Formula  Symmetry  Case  Method  Remark  Result
Ge10Ir4Tb5  P4/mbm  -  r2SCAN  -  average Bader volume of Tb 16.8 Å³; average Bader volume of Ir 22.5 Å³; average Bader volume of Ge 19.0 Å³
NPRu  Cm  -  PET-OMat-S (machine-learned potential)  -  aggregate shear-wave velocity V_S 4.553 km/s; Debye temperature (elastic) 662.5 K
Ba2O12Os3Rb  R-3m  -  r2SCAN  -  number of electrons in occupied 2p states per O atom 4.8; E_F-referenced center of mass of the occupied O 2p partial DOS -4.29 eV
AgGaSe4Sn  I-4  at a temperature of 300 K  r2SCAN+rVV10  -  third-order force as a percentage of the second-order force for classical thermal displacements 20; 100 × τ_4ph⁻¹/τ_total⁻¹ for heat-carrying modes 20; percentage contribution of tunneling to thermal conductivity 3
Cu4Ge4Nd3  Immm  (0 1 1) slab, outermost layer Nd, subsurface Cu and Ge  r2SCAN  -  work function Φ 3.46 eV
3C-CSi  -  substitutional Be impurity at the Si site  r2SCAN with HSE06 band edges  further charges may be stable  PL FWHM (300 K, hole capture, initial charge -2) 0.34 eV
LiScTl2  P4/mmm  -  r2SCAN  -  average Bader volume of Li 4.0 Å³; average Bader volume of Sc 13.0 Å³; average Bader volume of Tl 35.4 Å³
B2AsN  P-4m2  -  HSE06  -  calculated minimum direct band gap 0.929 eV
CrRhV4  Cmmm  -  r2SCAN  metallic, and in good metals electrons carry most of the heat  bulk/shear modulus ratio 1.70; longitudinal acoustic velocity 6.22 km/s; transverse speed of sound 3.57 km/s; average sound velocity 3.96 km/s; Θ_D 502 K; κ_min 1.3 W m-1 K-1
LuNiP  P63/mmc  -  r2SCAN  -  interband ε_2 at 3 eV 6.6; interband ε_2 at 5 eV 9.3
clathrate-I Ba4Cu3Ge20  -  (1 0 0) slab, outermost layer Ba3Cu2Ge4, subsurface 2 Ge  r2SCAN  -  work function Φ 3.34 eV
Bi2SnSe4  R-3m  -  r2SCAN+rVV10  -  depth of the monolayer conduction band minimum below the vacuum level 4.94 eV; monolayer thickness excluding van der Waals radii 10.50 Å; layer strain upon isolation from the bulk -0.3 %; basal spacing of the crystal 13.23 Å; minimum interlayer atom–atom distance 3.67 Å